DFT results

Crystal	Theory	Result
compound NiSn	r²SCAN	relative volume change upon formation from the pure elements -10.73 %; enthalpy of formation from the elements -52.64 kJ/mol; decomposition energy (compound minus competing phases) -3.68 kJ/mol; Young modulus 144.200 GPa; volume modulus of elasticity 125.3 GPa; shear modulus G 55.1 GPa
Pt2Al3 with 1 of 12 Al atoms replaced by Zn	r²SCAN	relative volume change upon formation from the pure elements 2.27 %; enthalpy of formation from the elements -1.04 eV/atom; decomposition energy (compound minus competing phases) 0.00018 eV/atom